First-principles data

formula; space group; system; theory; result
AlInCu2Rh2Hf2; P-4m2; -; r2SCAN meta-GGA; "Hf-5d N(EF) per eV per Hf atom 0.94; Rh-4d N(EF) per eV per Rh atom 0.45; Cu-3d N(EF) per eV per Cu atom 0.21; In-5s N(EF) per eV per In atom 0.023; In-5p N(EF) per eV per In atom 0.40; Al-3p N(EF) per eV per Al atom 0.42"
BaV2O4(SeO3)2·H2O; P21/c; -; r2SCAN meta-GGA; "per-atom electron population of the occupied Ba(5p) states 6.0; centroid of the occupied Ba 5p PDOS (E_VBM = 0) -10.03 eV; per-atom electron population of the occupied V(3d) states 2.9; centroid of the occupied V 3d PDOS (E_VBM = 0) -3.43 eV; per-atom electron population of the occupied H(1s) states 0.3; centroid of the occupied H 1s PDOS (E_VBM = 0) -6.72 eV"
RuW3V2; I41/amd; -; r2SCAN meta-GGA; mean atomic volume 15 Å^3/atom
α-osmium tetraphosphide; P21/c; -; r2SCAN meta-GGA; "ion-clamped dielectric constant 15.1; ionic dielectric constant ε_ion 4.55; refr. index 3.88; linear birefringence 0.171; reflectivity below the band gap 0.348; electronic polarizability volume 15.3 Å³ per formula unit"
AlRu2As; P4/mmm; -; r2SCAN meta-GGA; average interband contribution to Im(ε) in the 800–2500 nm range 13
BaPt2InSn; P4/nmm; -; r2SCAN meta-GGA; "real part of the dielectric function at 633 nm -12; imaginary relative permittivity (2nk) at 633 nm 13"
TlPt4Ca; F-43m; -; r2SCAN meta-GGA; "bare Drude plasma energy 3.87 eV; energy of the lowest-lying plasmon 10.01 eV; solar absorptivity of the opaque material 41 %; VLT (10 nm film) 17 %; average interband contribution to Im(ε) in the 800–2500 nm range 39"
SnCo2O5; C2/c; spin-restricted; r2SCAN+U+rVV10; mass density 6.80 g/cm3